## Ta₂HfVC₃ (P1)
SevenNet-l3i5 (machine-learned potential) results
cell volume: 86.83 Å³
number of atoms in the cell: 7
volume per atom: 12.40 Å³

## Ba(OH)2·H2O (Cm)
r²SCAN results
cell volume: 185.6 Å³
number of atoms in the cell: 16

## WMo₂ (Fd3̄m)
PBEsol results
cell volume: 380.7 Å³
number of atoms in the cell: 24

## BaLaMnF₇ (P2₁2₁2₁)
r2SCAN+U results
cell volume: 606.8 Å³
number of formula units Z: 4
volume per atom: 15.17 Å³

## NaCl-type InTe
PET-OMAD-S (machine-learned potential) results
cell volume: 232.3 Å³
number of formula units Z: 4
volume per atom: 29.03 Å³

## Cs₄Th₃O₈ (R3̄m)
r²SCAN results
cell volume (hexagonal axes, 45 atoms): 1032 Å³

## Ag₄Ga₃Rh(SO₄)₈ (C2/m)
r2SCANh results
cell volume (Z = 2): 1183 Å³

## ErNi2P2 (I4/mmm)
r²SCAN results
cell volume (Z = 2): 136.4 Å³

## C₆H₁₈Si₂S (C2/c)
r2SCAN+D3(BJ) results
cell volume: 1070 Å³
number of formula units Z: 4

## Sb₂AsSe₂ (C2/m)
r2SCAN+D3(BJ) results
cell volume (20 atoms): 528.4 Å³

## Ca₃Zn₂O₅ (Cmc2₁)
r²SCAN results
cell volume: 2091 Å³
number of atoms in the cell: 160
volume per atom: 13.07 Å³

## Cs₂V₂O₃F₂ (C2/m)
PBE+U results
cell volume (36 atoms): 788.4 Å³

## Li₃La₃Si₄ (Amm2)
PBE results
cell volume: 467.8 Å³
number of atoms in the cell: 20

## NaHgSbS4 (I-4)
HSE12s results
cell volume (Z = 2): 418.4 Å³
volume per atom: 29.89 Å³

## antiperovskite Fe₃PtN
r²SCAN results
cell volume (5 atoms): 56.90 Å³

## InAlTe₃ (Cc)
HSE06 results
cell volume (Z = 4): 699.2 Å³
volume per atom: 34.96 Å³

## HfSiO4 (C2/c)
PBEsol results
cell volume (Z = 4): 445.5 Å³

## V₁₀Ge₃Si₃ (P6̄2m)
r²SCAN results
cell volume: 215.6 Å³
number of formula units Z: 1
volume per atom: 13.47 Å³

## Ta2W3 (P4/mmm)
PET-OMAD-S (machine-learned potential) results
cell volume (10 atoms): 163.6 Å³

## TaWS₄ (P6̄m2)
PBE+D3(BJ) results
cell volume: 108.5 Å³
number of formula units Z: 1

## CaMnF₆ (R3̄)
r2SCAN+rVV10 results
remark: doubtful: it relaxed to a cell whose proportions differ from the given one's by over 8%
cell volume (hexagonal axes, 24 atoms): 312.9 Å³

## Li₃Tl₂Br₅ (C2/m)
optB88-vdW results
cell volume: 552.6 Å³
number of formula units Z: 2

## SrCu₂Ga₂ (P4/nmm)
MACE-MPA-0 (machine-learned potential) results
cell volume: 193.9 Å³
number of atoms in the cell: 10

## LaAlSe₃ (R3c)
SevenNet-0 (machine-learned potential) results
cell volume (hexagonal axes, 30 atoms): 954.4 Å³

## δ-AuSn
PBEsol results
cell volume (Z = 2): 93.09 Å³

## Nb₄Cu₃ (P6/mmm)
r²SCAN results
cell volume: 106.3 Å³
number of atoms in the cell: 7

## HfMn6Ga4Al2 (Immm)
PBE results
cell volume (26 atoms): 362.4 Å³

## Y₃S₅ (P2₁/c)
r2SCAN+rVV10 results
cell volume (32 atoms): 686.1 Å³
volume per atom: 21.44 Å³

## NaBaAgSnS₄ (I4̄)
r²SCAN results
cell volume: 414.9 Å³
number of atoms in the cell: 16
volume per atom: 25.93 Å³

## SrPd₃S₄ (Pm3̄n)
r²SCAN results
cell volume: 306.7 Å³
number of formula units Z: 2

## PdRu3 (Pm-3m)
PET-OMat-S (machine-learned potential) results
cell volume (Z = 1): 56.30 Å³

## Ni₂AgIn₄ (R3̄m)
MACE-MPA-0 (machine-learned potential) results
cell volume (hexagonal axes, Z = 3): 435.5 Å³